DFT results

| Compound | Space group | Case | Functional | Result |
|---|---|---|---|---|
| TiAl3-type Ga3Nb | - | - | phonons alone in PBEsol, at 300 K | electronic mean free path ℓ at T = 300 K 25.7 nm |
| GeSr2 | Pnma, No. 62 | - | PBE0@PBE | calculated smallest direct gap 1.397 eV |
| C2VZr | R-3m, No. 166 | - | PBE | heat of formation -0.6 eV/atom |
| HgIn3 | Pm-3m, No. 221 | - | PBEsol | V/N 25 Å³/atom |
| Cs2O | P21/c, No. 14 | - | PBE | net magnetic moment μ 0.0 Bohr magnetons per atom |
| Ca2H3O6Sb | Pmn21, No. 31 | - | r²SCAN | optical dielectric constant 3.14; lowest optical phonon frequency ω_opt(Γ) 88 cm-1; maximum zone-center phonon frequency with LO-TO splitting 2910 cm-1; average frequency of the IR-active modes 289 cm-1 |
| (010)-oriented CGe4PbSi3Sn surface | Cm, No. 8 | 5.8 Å thick layer | PBE | nearest-neighbor distance averaged over all atoms 2.297 angstrom; film thickness measured between the outermost atomic centers 4.557 angstrom; minimum interatomic distance 1.781 angstrom |
| KMoBr4 | Cmcm | - | r²SCAN+rVV10 | heat of formation -1.1 eV/atom |